DFT results

Task: estimate the r2SCAN+rVV10 result for Zn3Ga2Se6 [P3m1, No. 156].
Answer: net magnetic moment 0.00 μB/atom